{"formula": "19H-silicon carbide", "sg": "P3m1", "xc": "G₀W₀@HSE06", "smallest direct quasiparticle gap from G0W0 on top of HSE06 [eV]": 4.70, "minimum direct gap minus fundamental gap (G0W0 on HSE06) [eV]": 1.27, "measured": "SiC (3C, F-43m): smallest direct gap = 6.0 eV (298 K)"}